First-principles data

| compound | symmetry | system | theory | remark | midgap formation energy [eV] |
|---|---|---|---|---|---|
| Ba2SrWO6 | R-3 | La atom occupying a Sr lattice site (LaSr), optimal growth conditions for forming the defect | r2SCAN with HSE06 band edges | further charges may be stable | -1.57 |
| LiH | Fm-3m | Cr on Li's site, in the growth that favours it most | r2SCAN with HSE06 band edges | - | 0.42 |